First-principles data

With r2SCAN meta-GGA, we obtain for rhombohedral Gd₃GaO₆ (space group No. 148) a cell volume V (hexagonal axes) of 841.2 Å³, a number of atoms in the cell of 60 and a volume per atom of 14.02 Å³. With PBE+U, we obtain for monoclinic Rb₂CoP₂O₇ (space group No. 9) a cell volume V (Z = 4) of 887.0 Å³ and a volume per atom of 18.48 Å³.